Computed values

[DFT-r2SCAN] PdPtIn3 (space group P2/m, monoclinic): unit-cell volume (10 atoms) = 201.2 Å³
[DFT-r2SCAN] Y3RuGa3Ge2 (space group P-62m, hexagonal): cell volume (9 atoms) = 177.4 Å³, volume per atom = 19.71 Å³